With DFT (PBEsol), we obtain for TiSn$_2$O$_4$ in P4$_2$/mbc (compare: mixture) a V$_{PBEsol}$ of 15.16 Å³/atom and a PBEsol formation energy of -2.089 eV atom⁻¹.